Computed values

CrV2O5 in Cc | HSE06 | net moment 0.00 μB/formula unit
Th2HfC2Se2 in I41/acd | r2SCAN | net moment 0.00 μB/formula unit
alpha-ThC2 in C2/c | r²SCAN+rVV10 | net moment 0.00 μB/formula unit
RuO2 in P42/mnm | HSEsol (remark: in its own antiferromagnetic order) | net moment 0.00 μB/formula unit
CuScS2 in Pnma | r²SCANh | net moment 0.00 μB/formula unit
La5Ni2In4 in Pbam | r2SCAN | net moment 0.36 μB/formula unit
Sr4Cu2WMoO12 in P4/m | r²SCAN+U | net moment 0.00 μB/formula unit
Ga2SiTe in Pna21 | HSE06 | net moment 0.00 μB/formula unit
YScS3 in Pnma | PBE | net moment 0.00 μB/formula unit
Mn2CN2O2 in C2/m | LDA | net moment 0.00 μB/formula unit
CsBiTh2O6 in Fm-3m | r²SCANh | net moment 0.00 μB/formula unit
SrSb2O2S2 in C2/m | r²SCAN+rVV10 | net moment 0.00 μB/formula unit
TaMoCo8Al2 in P3m1 | HSE06 (remark: another spin order may be lower) | net moment 16.76 μB/formula unit
FrEuSb in P4/nmm | r²SCAN+rVV10 | net moment 7.00 μB/formula unit
Ti2Os3Ge in P-3m1 | r2SCAN | net moment 0.00 μB/formula unit
Zn2InAsSe2 in Imm2 | r²SCAN+rVV10 | net moment 0.00 μB/formula unit
Ce2IrGe in P21/m | r2SCAN (remark: another spin order may be lower) | net moment 0.83 μB/formula unit
CrVO3 in P-1 | r²SCAN+U | net moment 0.00 μB/formula unit
ZnGaAl2SiN5 in P21 | HSE06 | net moment 0.00 μB/formula unit